DFT results

Crystal & Space group & Theory & Result \\
\hline
Gd2VO4(AsO4) & I-4m2, No. 119 & r²SCAN & N_V (300 K) 5.5e+20 per cm³; spacing between the uppermost valence band and the next one of like spin 0.00 eV; splitting between the highest spin-up and highest spin-down valence states 0.00 eV \\
CH8CuN2O5P2 & C2/c, No. 15 & r2SCAN+rVV10 & N_V (300 K) 2.2e+20 per cm³; spacing between the uppermost valence band and the next one of like spin 0.45 eV; splitting between the highest spin-up and highest spin-down valence states 0.55 eV \\
CePu2O6 & P-3m1, No. 164 & r²SCAN & N_V (300 K) 7.3e+19 per cm³; spacing between the uppermost valence band and the next one of like spin 0.40 eV; splitting between the highest spin-up and highest spin-down valence states 1.74 eV \\
CaNbF6 & P-1, No. 2 & r²SCAN & N_V (300 K) 2.2e+21 per cm³ \\
CsCr(SO4)2 & P-3, No. 147 & r2SCAN+U & N_V (300 K) 1.2e+21 per cm³; spacing between the uppermost valence band and the next one of like spin 0.15 eV; splitting between the highest spin-up and highest spin-down valence states 0.72 eV \\
LiTlPuBr6 & P-31c, No. 163 & r2SCAN+rVV10 & N_V (300 K) 1.2e+19 per cm³; spacing between the uppermost valence band and the next one of like spin 0.30 eV; splitting between the highest spin-up and highest spin-down valence states 0.15 eV \\
KCu2MoCl8 & P-1 & r2SCAN+U+rVV10 & N_V (300 K) 3e+20 per cm³; spacing between the uppermost valence band and the next one of like spin 0.25 eV; splitting between the highest spin-up and highest spin-down valence states 0.42 eV \\
ZnV3O(PO4)3 & P2_1, No. 4 & r2SCAN+U & N_V (300 K) 5.3e+20 per cm³; spacing between the uppermost valence band and the next one of like spin 0.01 eV; splitting between the highest spin-up and highest spin-down valence states 1.90 eV \\
VP4O12 & P2_1, No. 4 & r2SCAN+U & N_V (300 K) 2.9e+20 per cm³; spacing between the uppermost valence band and the next one of like spin 0.00 eV; splitting between the highest spin-up and highest spin-down valence states 0.70 eV \\
CsKTi2Br8 & P-1, No. 2 & r2SCAN+U+rVV10 & N_V (300 K) 2.2e+20 per cm³; spacing between the uppermost valence band and the next one of like spin 0.01 eV; splitting between the highest spin-up and highest spin-down valence states 1.83 eV \\
EuCoO3 perovskite & - & r2SCAN+U & N_V (300 K) 9.7e+19 per cm³; spacing between the uppermost valence band and the next one of like spin 0.00 eV; splitting between the highest spin-up and highest spin-down valence states 0.38 eV \\